MACE-MPA-0 (machine-learned potential) run on NaO3Cl in P213 finished: cell volume (Z = 4) = 301.2 Å³, volume per atom = 15.06 Å³
DFT-r2SCAN run on triclinic Zn2Cd3Hg3Se2Te6 in P1 finished: cell volume = 513.2 Å³, number of formula units Z = 1
optB88-vdW run on rhombohedral PbCd3S4 in R3m finished: cell volume (hexagonal axes) = 686.7 Å³, number of atoms in the cell = 24, volume per atom = 28.61 Å³
PBE+D3 run on CsRbGa2BrCl5 in Imm2 finished: cell volume = 600.1 Å³, number of formula units Z = 2
MS-B86bl run on trigonal Ru2AgCu5 in P3m1 finished: cell volume = 102.9 Å³, number of formula units Z = 1
MACE-MPA-0 (machine-learned potential) run on orthorhombic GeSn3O8 in Cmmm finished: cell volume = 283.5 Å³, number of formula units Z = 2
HISS+SOC run on hexagonal Ti2Se in P63/mmc finished: cell volume (Z = 2) = 101.9 Å³
PET-OMAD-S+D3(BJ) (machine-learned potential) run on Cd2As3I in C2/c finished: cell volume = 595.6 Å³, number of formula units Z = 4
SevenNet-l3i5 (machine-learned potential) run on tetragonal ZnO in I4/m finished: cell volume = 235.7 Å³, number of formula units Z = 8, volume per atom = 14.73 Å³
MEAM (force field) run on A15 Fe in Pm-3n finished: cell volume (8 atoms) = 95.68 Å³, volume per atom = 11.96 Å³
MS2 run on Ta3Nb3Pt2 in R32 finished: cell volume (hexagonal axes) = 409.6 Å³, number of formula units Z = 3
DFT-r2SCAN run on tetragonal Li3VS4 in I-42m finished: cell volume (Z = 2) = 313.0 Å³, volume per atom = 19.56 Å³